Q: What does r²SCAN+U give for LiMn5O8 (No. 12)?
A: The calculated lowest direct bandgap is 1.19 eV.

Q: What does rev-vdW-DF2 give for an atomically thin sheet of ReAg2Cl6 (No. 148) (number of layers: 2)?
A: The cleavage energy is 0.28 J/m2.

Task: estimate the DFT (r2SCAN) result for Na2CdSe2 (No. 9).
Answer: net magnetic moment μ 0.00 μB per atom

Task: estimate the r²SCAN+rVV10 result for Ti4Au3Cd5 (No. 123).
Answer: E_f -0.24 eV per atom

Q: What does DFT (r2SCAN) give for Pt3Au2Ga6Al4 (No. 71)?
A: The E_f is -0.61 eV per atom.

Q: What does DFT (r2SCAN) give for NbNi2Ir (Pmmn)?
A: The density is 12.78 g/cc, the decomposition energy (negative if stable) is 28 meV per atom, the cohesion energy is 6.12 eV per atom and the total DOS at the Fermi energy is 0.40 per eV per atom.

Task: estimate the r²SCAN+U result for RbMnF5 (No. 15).
Answer: highest magnetic moment on any atom 2.44 Bohr magnetons, magnetic polarization J 0.00 T and energy of the lowest non-ferromagnetic order relative to the ferromagnetic state -1 meV per magnetic atom

Q: What does DFT (r2SCAN) give for MnFe3Rh4 (No. 166)?
A: The density is 9.66 g/cc, the cohesion energy is 5.18 eV per atom and the total DOS at the Fermi energy is 0.39 per eV per atom.